Computed values

According to r2SCAN+rVV10, Ba₆Ge₂NF (P2₁/c) has a mean Ba Bader volume of 30.1 Å³, a mean Ge Bader volume of 50.9 Å³, a mean N Bader volume of 18.4 Å³ and a mean F Bader volume of 15.2 Å³.

According to r2SCAN+rVV10, SrScBi (I4/mmm) has a mean Sr Bader volume of 22.1 Å³, a mean Sc Bader volume of 20.5 Å³ and a mean Bi Bader volume of 51.7 Å³.

According to r2SCAN+U, MnHf(AsO₄)₂ (I-4m2) has a mean Mn Bader volume of 9.2 Å³, a mean Hf Bader volume of 9.7 Å³, a mean As Bader volume of 7.6 Å³ and a mean O Bader volume of 13.3 Å³.

According to r²SCAN, Ni₅GaAl₄ (P4/mmm) has a mean Ni Bader volume of 16.5 Å³, a mean Ga Bader volume of 12.0 Å³ and a mean Al Bader volume of 5.8 Å³.

At the r²SCAN level, HfRhSi₂ (Pnma) shows a mean Hf Bader volume of 13.3 Å³, a mean Rh Bader volume of 17.9 Å³ and a mean Si Bader volume of 14.4 Å³.

At the r2SCAN+rVV10 level, Na₂BeGeTe₄ (I-4) shows a mean Na Bader volume of 11.2 Å³, a mean Be Bader volume of 3.0 Å³, a mean Ge Bader volume of 20.1 Å³ and a mean Te Bader volume of 49.4 Å³.

At the r²SCAN level, Sr₂Ir₄ZnGe₃ (P-4m2) shows a mean Sr Bader volume of 16.8 Å³, a mean Ir Bader volume of 23.3 Å³, a mean Zn Bader volume of 13.0 Å³ and a mean Ge Bader volume of 15.5 Å³.

At the r2SCAN+U level, Li₂NiW₂O₈ (P-1) shows a mean Li Bader volume of 2.9 Å³, a mean Ni Bader volume of 8.8 Å³, a mean W Bader volume of 8.9 Å³ and a mean O Bader volume of 12.7 Å³.

According to r²SCAN, Ir2AgB2 (I4/mmm) has a mean Ir Bader volume of 17.0 Å³, a mean Ag Bader volume of 15.8 Å³ and a mean B Bader volume of 5.3 Å³.

According to r²SCAN, LaCeAsO₂ (I4mm) has a mean La Bader volume of 19.7 Å³, a mean Ce Bader volume of 17.9 Å³, a mean As Bader volume of 33.9 Å³ and a mean O Bader volume of 12.4 Å³.

At the r²SCAN level, RhSbO₄ (P2₁/c) shows a mean Rh Bader volume of 11.8 Å³, a mean Sb Bader volume of 9.1 Å³ and a mean O Bader volume of 11.6 Å³.

At the r2SCAN+rVV10 level, Na₂SrNpTe₄ (P2/m) shows a mean Na Bader volume of 10.4 Å³, a mean Sr Bader volume of 19.9 Å³, a mean Np Bader volume of 22.8 Å³ and a mean Te Bader volume of 50.5 Å³.